When a magnesium vacancy in ordered Mg$_{0.5}$Hg$_{0.5}$O [R$\bar{3}$m] is calculated with HSE06 (remark: further charges may be stable), the donor level (+1/0) below E$_c$ is 2.58 eV, the double acceptor level (-1/-2) above E$_v$ is 1.32 eV and the double acceptor level (-1/-2) below E$_c$ is 1.89 eV.
When interstitial O in Ba4Zr3O10 [I4/mmm] is calculated with r2SCAN with HSE06 band edges (remark: further charges may be stable), the transition level (+2/0) below E$_c$ is 4.59 eV, the transition level (0/-2) above E$_v$ is 2.43 eV and the transition level (0/-2) below E$_c$ is 2.26 eV.
We ran DD-RSH-CAM on antisite vanadium on the bismuth sublattice in tetragonal scheelite VBiO$_4$ and found that its donor level (+1/0) below E$_c$ is 2.85 eV and its acceptor level (0/-1) above E$_v$ is 3.11 eV.
We ran DD-RSH-CAM on Te on As's site in As2TeSe2 [C2/m] (site 4i at 0.12 0 0.43) (remark: The perfect crystal gains by a distortion that a defect or a carrier set off in another calculation, so it is probably unstable at 0 K, and these numbers are for the undistorted form) and found that its transition level (+1/-1) below E$_c$ is 0.23 eV.
When a lanthanum atom occupying a mercury lattice site in wurtzite-stannite HgCu$_2$GeS$_4$ is calculated with DD-RSH-CAM, the donor level (+1/0) below E$_c$ is 0.01 eV.
We ran HSE06 on antisite tellurium on the gallium sublattice in GaTeCl [Pnnm] and found that its acceptor level (0/-1) below E$_c$ is 1.23 eV, its double acceptor level (-1/-2) above E$_v$ is 2.16 eV, its double acceptor level (-1/-2) below E$_c$ is 0.87 eV, its triple acceptor level (-2/-3) above E$_v$ is 2.75 eV and its triple acceptor level (-2/-3) below E$_c$ is 0.28 eV.
We ran HSE06 on a hafnium vacancy in pyrochlore Hf$_2$La$_2$O$_7$ and found that its transition level (+4/+3) below E$_c$ is 4.71 eV, its donor level (+1/0) above E$_v$ is 1.58 eV and its donor level (+1/0) below E$_c$ is 4.40 eV.
When an oxygen self-interstitial in VInO$_4$-V is calculated with r2SCAN with HSE06 band edges, the triple donor level (+3/+2) below E$_c$ is 2.38 eV, the double donor level (+2/+1) above E$_v$ is 0.86 eV, the double donor level (+2/+1) below E$_c$ is 2.18 eV, the donor level (+1/0) above E$_v$ is 1.12 eV and the donor level (+1/0) below E$_c$ is 1.92 eV.
We ran r2SCAN with HSE06 band edges on a lanthanum vacancy in A-La$_2$O$_3$ (remark: further charges may be stable) and found that its transition level (-1/-3) below E$_c$ is 3.93 eV.
When a nitrogen atom occupying an oxygen lattice site in β-TiAl$_2$O$_5$ (site 4c at 0 0.24 0.25) is calculated with r2SCAN with HSE06 band edges, the triple donor level (+3/+2) below E$_c$ is 4.28 eV.
When an aluminum atom occupying a titanium lattice site in Ti$_3$Pb$_2$O$_8$ [C2/m] (site 2a at 0 0 0) is calculated with r2SCAN+rVV10 with HSE06 band edges, the transition level (+1/-1) below E$_c$ is 2.57 eV.
When a carbon vacancy in C$_9$H$_8$O$_4$S [P$\bar{1}$] (site 2i at 0.36 1.0 0.68) is calculated with r2SCAN+rVV10 with HSE06 band edges (remark: further charges may be stable), the transition level (0/-2) below E$_c$ is 2.28 eV.
When a chlorine atom occupying a sulfur lattice site in TaTlS$_3$ [Pnma] (site 4c at 0.25 0.25 0.79) is calculated with r2SCAN with HSE06 band edges, the donor level (+1/0) below E$_c$ is 0.00 eV.